{"compound": "N3ScY2", "space_group": "P-3m1", "method": "r²SCAN", "total magnetic moment [μB per formula unit]": 0.00}
{"compound": "FeNiPt2", "space_group": "Pmmm", "method": "GGA-PBE", "magnetic moment per formula unit [μB]": 4.27}